Computed values

Ba3Sc2O5Te [P4/mmm], T/K = 600 by DFT (r2SCAN) → grain-interior phonon thermal conductivity parallel to a at 100 nm grain size 2.1 W/m-K, intragranular κ_lat along the b axis (grain size 100 nm) 2.1 W/m-K, lattice thermal conductivity along the c axis within a single 100 nm grain 0.89 W/m-K
Bi2CuRuO6 [P21/c] by r²SCAN+U → energy above the hull (EAH) 78 meV/atom, ρ 8.95 g/cm^3, ΔHf (incl. SOC) -1.081 eV per atom
rock-salt RbI [Fm-3m], holes by HSE06+SOC → maximum PF/τ at 300 K 9.6 ×10¹⁰ W/(m K² s), maximum PF/τ at 600 K 25 ×10¹⁰ W/(m K² s), maximum PF/τ at 900 K 34 ×10¹⁰ W/(m K² s)
P63/mmc TaS2(0001) on P6/mmm NbB2(10-11) by r²SCAN+rVV10 → interfacial work of separation 1.33 J m⁻², shortest interatomic distance across the interface 2.02 Å, contact potential Vc 1.68 eV
CaRhAs [P213] by DFT (r2SCAN) → Ca-site Vzz 1.06 ×10²¹ V/m², quadrupole asymmetry parameter for calcium 0.00, magnitude of e²qQ/h at the Ca site 1.05 MHz, highest Ca NQR frequency 0.224 MHz, Rh-site Vzz 2.97 ×10²¹ V/m², quadrupole asymmetry parameter for rhodium 0.00
MgZn2WO6 [R3], T/K = 300 by DFT (r2SCAN) → phonon frequency at which cumulative κ_lat reaches 50% of the total 48 cm^-1, phonon frequency at which cumulative κ_lat reaches 90% of the total 234 cm^-1
CuTi2O2(PO4)2 [P21/c] by DFT (r2SCAN) → compression modulus 114 GPa
MgHgO2 [R-3m], (01-12) slab, outermost layer O, subsurface MgHg by DFT (r2SCAN) → mean tensile surface stress (τ11 + τ22)/2 0.0 N/m
NaCuAl2O4 [R-3m], 2/2 superlattice by DFT (r2SCAN) → volume 9 Å³ per atom
Co2Zn2Ga [P4/mbm], (1 0 0) slab, 5.9 Å thick layer by DFT (r2SCAN) (remark: doubtful: this method may have relaxed the cell to another structure than the given one) → surface energy σ 1.5 J m⁻²
Cs2ThPbSeS3 [Pm] by DFT (r2SCAN) → volume 33 Å³ per atom
Zr3SiO8 [I-42m] by hybrid DFT (HSE06) → unit cell dimension a 4.952 Å, length of lattice vector c 10.42 Å, ρ 5.588 g/cm^3, mean nearest-neighbour (NN) spacing 1.882 Å
Tm3Sb [P42/n] by r²SCAN+rVV10 → G 35.5 GPa, elastic modulus 90.3 GPa, Poisson's ratio 0.27, ρ 9.41 g/cm^3, bulk modulus (K) 66.0 GPa, universal elastic anisotropy index 0.19
Mg2Pd4Zn3 [C2/m] by DFT (r2SCAN) → Mg-site Vzz 0.84 ×10²¹ V/m², quadrupole asymmetry parameter for magnesium 0.09, magnitude of e²qQ/h at the Mg site 4.06 MHz, highest Mg NQR frequency 1.22 MHz
MgTaAu2 [P4/mmm] by DFT (PBEsol) → (ρλ)_avg over directions 7.888 10⁻¹⁶ Ω m², ρ0λ within the basal plane 6.624 10⁻¹⁶ Ω m², ρ × λ parallel to the c axis 12.75 10⁻¹⁶ Ω m², VRH Poisson's ratio 0.331, vL (polycrystal) 3.767 km s⁻¹, shear sound speed (polycrystalline) 1.892 km s⁻¹
La8RuRhIr2 [P2/m] by DFT (r2SCAN) → calculated Eg 0.0 eV
Nb4VSn2 [R-3m] by DFT (r2SCAN) → R(450 nm) 52 %, R(550 nm) 54 %, R(633 nm) 56 %, R(650 nm) 56 %
La5SiTe4 [I4/m], (1 1 0) slab, 14.2 Å thick layer by r²SCAN+SOC → density of states N(E) averaged over approximately EF ± 0.2 eV 0.567 states/eV per atom
Hf3ZrCl8 [R3m] by r²SCAN+D3(BJ) → CBM effective mass 0.67 m_0
NaCe3GeS7 [P63] by DFT (r2SCAN) → energy above the hull (EAH) 2 meV/atom, cohesive energy 4.95 eV per atom, ρ 4.51 g/cm^3 [experiment: density = 4.679 g/cm³ (hexagonal, single crystal, calculated from X-ray cell)]
Na2ZnSn3 [Cm] by DFT (r2SCAN) → D(EF) with spin-orbit interaction 0.20 per eV per atom
4H-SnS2, Nb(Sn), under the most favorable growth conditions for the defect by r²SCAN+rVV10 with HSE06 band edges → formation energy with the Fermi level at midgap 0.77 eV
HfSnS4 [C2/m] by BEEF-vdW → formation energy from the elements -1.0 eV per atom
BaCa2SeO6 [R-3] by DFT (PBEsol) → static k value 14